tetragonal SnGeSi6 (space group No. 111), (001) plane strained biaxially by -2.4% | PBEsol | lowest ω_opt(Γ) (< 0 if imaginary) 70.77 1/cm
monoclinic SnZrSr2O6 (space group No. 12) | r2SCAN | GH 81.50 GPa | modulus of elasticity (Hill average) 209.6 GPa | VRH Poisson's ratio 0.286 | longitudinal sound speed in the polycrystalline material 6.803 km s⁻¹ | transverse elastic wave velocity in the polycrystal 3.724 km s⁻¹
monoclinic WO3(20-1) (space group No. 14) | r2SCAN (remark: perhaps lowered by a distortion) | surface energy per unit area 0.50 J/m^2
orthorhombic SnTi2CaO6 (space group No. 38), temperature: 300 K | r2SCAN | 100 × F_cubic/F_harmonic at classical thermal displacements 15 | four-phonon share of heat-carrying phonon scattering in per cent 5 | percentage of κ_lat carried by phonon coherences 9
Ba2Pd6AgSi (space group C2/m) | r2SCAN | ΔHf -0.55 eV/atom
Zn2SnSe4 (space group I-4), Se on Zn's site, site 2c at 0 0.5 0.25 | DD-RSH-CAM | transition level ε(2+/1+) measured from the VBM 0.37 eV | transition level ε(2+/1+) measured down from the CBM 1.77 eV | transition level ε(1+/0) measured from the VBM 0.78 eV | transition level ε(1+/0) measured down from the CBM 1.36 eV | transition level ε(0/1-) measured from the VBM 1.76 eV | transition level ε(0/1-) measured down from the CBM 0.38 eV
orthorhombic La3P (space group No. 62) | r²SCAN+rVV10 | unscreened Drude plasma energy 1.93 eV | lowest plasmon energy 11.08 eV | plasmonic quality factor −ε1/ε2 at 633 nm 0.48 | solar absorptance of an opaque sample 38 % | visible transmittance T_vis at a film thickness of 10 nm 31 % | hyperbolic bandwidth 0.00 eV
rhombohedral CaCN2 (space group No. 166), Na-on-Ca substitution | r²SCAN with HSE06 band edges (remark: further charges may be stable) | transition level ε(0/1-) measured from the VBM 0.85 eV | transition level ε(0/1-) measured down from the CBM 3.96 eV
Mo4S7Te (space group R3m) | r²SCAN+SOC | ΔHf -0.71 eV/atom
monoclinic ZnCu2SiSe2S2 (space group No. 5), P-on-Si substitution, in the growth environment that most promotes this defect | r²SCAN with HSE06 band edges | formation energy for EF in the middle of the band gap 2.32 eV
La2FeAgN (space group P4/mmm) | r2SCAN | silver electric field gradient (Vzz) 0.43 ×10²¹ V/m² | ηQ(Ag) 0.00 | nitrogen electric field gradient (Vzz) -0.68 ×10²¹ V/m² | ηQ(N) 0.00 | magnitude of the N quadrupole coupling constant 0.338 MHz | highest NQR transition frequency for N 0.254 MHz
tetragonal RhNi3La2Ge4 (space group No. 115) | r2SCAN | average QTAIM charge of La 1.55 e | average QTAIM charge of Ni -0.41 e | average QTAIM charge of Rh -0.73 e | average QTAIM charge of Ge -0.29 e